First-principles data

Ta3TiW4 (space group Cmmm) by PBEsol+DMFT → long-time d-shell moment in the paramagnet (maximum over sites) 0.150 μ_B, largest instantaneous d-shell magnetic moment 1.576 μ_B, quasiparticle mass enhancement factor m*/m_b 1.027
Mg2Ga2(CN2)5 (space group P-1) by r²SCANh → volume 11.1 Å3/atom